r²SCAN gives Au2PtIn intermetallic in P4/mmm, tetragonal a ΔHf of -0.23 eV atom⁻¹. MS-PBEl gives TaAu2Cu in P4mm (remark: doubtful: it includes the strain energy of another functional's geometry) a ΔHf of -0.05 eV atom⁻¹. SevenNet-0 (machine-learned potential) predicts that Rh2CoRu5Ni4 in Cm has a shear modulus (VRH average) of 48.07 GPa, a Young's modulus E in the Hill approximation of 135.1 GPa, a highest zone-center phonon frequency of the computed cell of 242.3 1/cm, an energy relative to the composition-weighted average of RhCo3Ni2 and RhRu3Ni2 in their Amm2 forms of 9.829 meV/atom, a νH of 0.406 and an aggregate compressional wave velocity VP of 5.280 km s⁻¹. LDA predicts that BaSrGe2O6 in Fm-3m has a lowest zone-centre optic mode frequency (negative when imaginary) of 70.27 1/cm. PBEsol predicts that Cd3HgS3Te in P3m1, trigonal (pressurized to 4 GPa) has an atomic volume of 25.3 Å³ per atom. r2SCAN and r2SCAN+rVV10 predicts that Mo3Te2Se4 in P-6m2 has a high-frequency dielectric constant of 13.5, an ε_ion of 0.59, an index of refraction of 3.68, an optical anisotropy Δn of 1.609, a below-bandgap Fresnel reflectance of 0.328 and an electronic polarizability of 39.7 Å³ per formula unit. r²SCAN gives La2Pd4AuP3 in P-4m2 a shortest Pd–P distance of 2.32 Å, a shortest Pd–Au distance of 2.62 Å and a shortest La–Pd distance of 3.21 Å. r2SCAN+D3(BJ) gives beta-TeO2 in Pbca (-4.5% biaxial strain in the (001) plane) (remark: doubtful: two programs disagree under rev-vdW-DF2) an E(ε) − E(0) of 18.37 meV/atom. r²SCAN gives Ca2RhGe2 in P4/mbm a reflectance (λ = 450 nm) of 53 %, a reflectance (λ = 550 nm) of 50 %, a reflectance (λ = 633 nm) of 50 % and a reflectance (λ = 650 nm) of 50 %. PBEsol gives FeAuNi intermetallic in I4mm, tetragonal a ΔHf of 0.09 eV atom⁻¹. r²SCAN predicts that LaCoIn2 intermetallic in Cmcm, orthorhombic has a number of 5d electrons per lanthanum atom in filled states of 2.3, a La 5d-band center vs. EF (occupied states) of -2.78 eV, a number of 4f electrons per lanthanum atom in filled states of 0.3, a La 4f-band center vs. EF (occupied states) of -1.71 eV, a number of 3d electrons per cobalt atom in filled states of 8.0 and a Co 3d-band center vs. EF (occupied states) of -1.72 eV. r²SCAN gives Ca2Ag2Al intermetallic in Immm, orthorhombic an ε″ (interband, 0.5 eV) of 55, an ε″ (interband, 0.75 eV) of 78, an ε″ (interband, 1 eV) of 41, an ε″ (interband, 1.25 eV) of 33, an ε″ (interband, 1.5 eV) of 17 and an ε″ (interband, 2 eV) of 9.1. r2SCAN+U shifted to the HSE06 gap predicts that Fe3Al5O12 in C2/m has a direct absorption onset at α = 1 μm⁻¹ of 3.68 eV, a calculated blueshift of the absorption onset from the bandgap of 0.02 eV, a direct absorption onset at α = 10 μm⁻¹ of 4.51 eV, a coefficient of direct absorption for 589 nm light of 0.00 per μm and a maximum theoretical PV efficiency for a 0.5-micrometer-thick absorber (direct absorption only) of 0.5 %. r2SCAN+rVV10 predicts that Tl2H2S in C2/m, monoclinic has an average Bader charge of Tl of 0.51 e, an average Bader charge of H of -0.01 e and an average Bader charge of S of -0.99 e. r²SCAN predicts that Rb2SrBeH6 in Pmc21 has an atomic volume of 17.1 Å³ per atom. HSE06+BSE predicts that AlB2N3 in I-4m2, tetragonal (+0.5% equibiaxial strain in (001)) has a binding energy E_bind of the lowest momentum-direct exciton of 0.334 eV and a n_BSE(589 nm) of 2.184. r2SCAN with HSE06 band edges predicts that H at an interstitial site in copper germanium sulfide in Imm2, orthorhombic (at the allowed chemical potentials that minimize its formation energy) (remark: further charges may be stable) has a midgap formation energy of 1.50 eV. r²SCAN predicts that HfMn6Si6 (hafnium manganese silicide) in P6/mmm, hexagonal has a DOS at EF with SOC of 0.21 per eV per atom and a cohesive energy Ec including the spin-orbit interaction of 4.53 eV atom⁻¹. a dielectric-dependent hybrid + spin-orbit coupling predicts that the junction between Sr0.5Pb0.5ZrO3 and PbHfO3 grown on PbHfO3(001) (remark: this method failed a lab check: barrier for electrons) has a CBM of PbHfO3 relative to Sr0.5Pb0.5ZrO3 of -0.852 eV. r²SCAN gives HfZr2NiAg2Al3 in Amm2, orthorhombic a real relative permittivity (n² − k²) at 633 nm of 0.57 and an imaginary relative permittivity (2nk) at 633 nm of 20. r²SCAN predicts that Au8TaO4(AsO4)7 in C2, monoclinic has a ΔHf of -0.90 eV atom⁻¹. r²SCAN gives a (101) slab of Ho2HfO2N2 in Pbam, orthorhombic a surface energy γ of 1.39 J/m^2. r²SCAN gives LaHfF7 in P21 an electron effective mass along the b axis of 28 m₀. r2SCAN+U gives Ag3Ni2F7 (silver nickel fluoride) in I4/mmm, tetragonal a pressure derivative of the band gap of -3.5 meV/GPa, a calculated change in band gap per unit volumetric strain of 0.31 eV, a calculated derivative of the smallest direct gap with respect to ln V of 0.15 eV, a relative change in magnetic moment per unit volumetric strain, (dM/M)/(dV/V) of 0.05 and a K of 90.8 GPa. LDA predicts that MgZnSe2 in R-3m has a me* of 0.21 m₀. LAK gives a neutral Zr vacancy (8-fold site) in Zr3SiO8 in I-42m (24-atom cell) a total magnetization of the cell of 4 μB and a maximum site-projected spin moment of 0.488 μB. r²SCAN predicts that NiCuZn5 intermetallic in P4/mmm, tetragonal has a ⟨V_Bader⟩(Ni) of 13.5 Å3, a ⟨V_Bader⟩(Cu) of 14.5 Å3 and a ⟨V_Bader⟩(Zn) of 13.7 Å3. r²SCAN predicts that CsF3 in R-3m has an effective mass of electrons along the crystallographic c axis of 0.93 m₀. r2SCAN+rVV10 with HSE06 band edges gives a S-on-Cd antisite defect in cadmium sulphide in P63mc, hexagonal (on the 2b lattice site, (x, y, z) = (1/3, 2/3, 0.25)) an E_ZPL (electron capture, initial charge +1) of 1.44 eV, a reorganisation energy λ for electron capture by a centre of charge +1 of 0.57 eV, a mean energy of the phonons coupled to electron capture by a center of charge +1 of 20 meV, a lower-bound estimate of the Huang–Rhys parameter S for electron trapping in charge state +1 of 28.6, a configuration-coordinate crossing-point barrier for electron capture by the +1 charge state of 0.33 eV and a peak emission energy Eem for electron capture at charge +1 (if radiative) of 0.87 eV. HSE06 + spin-orbit coupling predicts that electrons in Zr2Ni2GaSb (zirconium nickel gallium antimonide) in I-42d, tetragonal has a 900 K Seebeck coefficient when doped to 1e+18 carriers per cubic centimeter of -273 μV/K, a 900 K Seebeck coefficient when doped to 1e+19 carriers per cubic centimeter of -409 μV/K, a 900 K Seebeck coefficient when doped to 1e+20 carriers per cubic centimeter of -282 μV/K and a 900 K Seebeck coefficient when doped to 1e+21 carriers per cubic centimeter of -111 μV/K. r²SCAN predicts that Sr3LaAl8 intermetallic in Pmma, orthorhombic has an atomic volume of 24.8 Å³ per atom. r²SCAN predicts that KAsOF4 in P21/c (remark: without LO-TO splitting) has a highest Γ-point phonon frequency of 763 1/cm.